DFT results

Calculations on copper(I) tetracyanoborate (space group P-43m, no. 215) (+2% biaxial strain in the (110) plane, other dimensions held) with B3LYP (remark: doubtful: the step to a band edge, which was taken from another method's bands, may not hold here) yield a computed minimum direct band gap of 5.213 eV.
With DFT-r2SCAN, we obtain for ScPdPtAu (space group I-4m2) a formation enthalpy of -0.89 eV per atom.